DFT results

a FeTi2Si2(010) slab (C2/m) (5.6 Å film) was studied in PBEsol, where its magnetization M equals 0.37 Bohr magnetons per atom.